KLiV2O6 in Fdd2; r2SCAN; unit-cell volume: 1493 Å³; number of formula units Z: 8; volume per atom: 18.66 Å³